Within DFT-r2SCAN, MgRh2SnO6 [R3] (remark: signs depend on the cell's orientation) is found to have a second-harmonic coefficient (d33) of 28.6 pm/V, a second-harmonic coefficient (d22) of -13.8 pm/V, a second-harmonic coefficient (d31) of -3.94 pm/V and a second-harmonic coefficient (d11) of 3.75 pm/V.
Within DFT-PBEsol, a (112̄0) slab of Zr₂S [P3̄m1, trigonal] (film thickness 10.6 Å) is found to have a surface energy of 1.82 J/m².
iron(III) telluride [R3̄, rhombohedral] was studied in DFT-HSE06, where its computed band gap equals 0.00 eV.
YGaNpO₆ [P3̄1c, trigonal] was studied in r²SCAN shifted to the HSE06 gap, where its refractive index at long wavelengths equals 2.06, its electronic permittivity equals 4.24, its refractive index at 589 nm equals 2.11, its birefringence at long wavelengths equals 0.110, its birefringence at 589 nm equals 0.122 and its Abbe number equals 27.